Calculated properties

Cu2Cr3NbS8 (C2) / r2SCAN meta-GGA / Cu 3d contribution to N(EF) in states per eV per Cu atom: 0.018 / Cr 3d contribution to N(EF) in states per eV per Cr atom: 0.010 / Nb 4d contribution to N(EF) in states per eV per Nb atom: 0.072 / S 3p contribution to N(EF) in states per eV per S atom: 0.012
InAlSb2 (P-4m2), O on Sb's site, in the growth that favours it most / r²SCAN+rVV10 with HSE06 band edges / defect formation energy ΔHD,q (q = +1, EF = EV): 2.82 eV / defect formation energy ΔHD,q (q = -1, EF = EV): 3.35 eV / defect formation energy ΔHD,q (q = -2, EF = EV): 4.81 eV / defect formation energy ΔHD,q (q = -3, EF = EV): 6.22 eV
Sr2TaNO3 (Immm), biaxial ε∥ = -1.5%, (001) plane / RS-DDH / calculated energy gap: 1.8 eV
Ca5Al2Ge2N8 (Pbcn) / r2SCAN meta-GGA / electron band mass: 0.38 mₑ
BaAg2Bi2O6 (C2/m) / r2SCAN meta-GGA / shear elastic modulus: 12.9 GPa / Young's modulus E: 36.5 GPa / Poisson coefficient: 0.41 / crystal density: 6.48 g/cm^3 / bulk modulus of elasticity: 68.2 GPa / universal anisotropy index A^U: 20
Li2CrOBr5 (Cm) / HSE06 hybrid DFT / ΔEf: -1.1 eV/atom
orthorhombic perovskite ScAlO3, substitutional F impurity at the O site, Wyckoff 4c, x = 0.46, y = 0.25, z = 0.62 / r²SCAN with HSE06 band edges (remark: further charges may be stable) / zero-phonon line for hole capture in charge state 0: 5.61 eV / lattice reorganization energy λ (h⁺ capture, initial q = 0): 0.97 eV / average phonon energy ⟨ħω⟩ for hole trapping at a defect of charge 0: 73 meV / lower bound on the Huang–Rhys factor S for hole capture in charge state 0: 13.3 / classical barrier ΔEb for non-radiative hole capture in the 0 charge state: 5.55 eV / emission maximum assuming radiative hole capture by a center of charge 0: 4.64 eV
Ca2Ni2Sn (Immm) / r2SCAN meta-GGA / small-sphere absorption in water over the 400–700 nm range: 21 μm²/μm³ / small-sphere absorption in water over the 700–1350 nm range: 6.6 μm²/μm³
CaGd4ON4 (I4/m) / r²SCAN+SOC / spin part of the magnetisation: 2.15 T
Ag2CuSiTe4 (I-42m) / r²SCAN-L (remark: doubtful: it includes the strain energy of another functional's geometry) / ΔEf: -0.1 eV/atom
WAu4 (I4/mmm) / HSE06 hybrid DFT (remark: doubtful) / density of states N(E) averaged over approximately EF ± 0.2 eV: 0.395 states/eV per atom
Mn2RhAuN (P4/mmm) / r2SCAN meta-GGA / Drude plasma energy ħΩ_p: 3.43 eV / Fermi velocity vF (rms): 3.78 ×10⁵ m/s / electrical resistivity times electron MFP: 17.9 ×10⁻¹⁶ Ω m² / min. plasma freq.: 2.78 eV / maximum plasma frequency: 4.46 eV / ρλ product along the best axis: 12.0 ×10⁻¹⁶ Ω m²